DFT results

Compound & Space group & Theory & Reflectance (450 nm) [%] & Reflectance (550 nm) [%] & Reflectance (633 nm) [%] & Reflectance (650 nm) [%] \\
\hline
SrHfZrIr2 & I-4m2 & DFT (r2SCAN) & 42 & 44 & 43 & 43 \\
rhombohedral Mo$_{6}$Cr$_{7}$ & R$\bar{3}$m, #166 & DFT (r2SCAN) & 62 & 60 & 62 & 63 \\
Ca3Ni4Al2 & C2/m & DFT (r2SCAN) & 53 & 53 & 58 & 59 \\
tetragonal NbMn$_{3}$Rh$_{4}$ & P4/mmm, #123 & DFT (r2SCAN) & 57 & 54 & 58 & 59 \\
orthorhombic Ca$_{4}$IrSn$_{8}$ & Pmm2, #25 & DFT (r2SCAN) & 53 & 60 & 67 & 68 \\
tetragonal ScFeNiP$_{2}$ & I$\bar{4}$m2, #119 & DFT (r2SCAN) & 45 & 44 & 48 & 49 \\
tetragonal YAuAl$_{3}$ & I4mm, #107 & DFT (r2SCAN) & 57 & 58 & 59 & 59 \\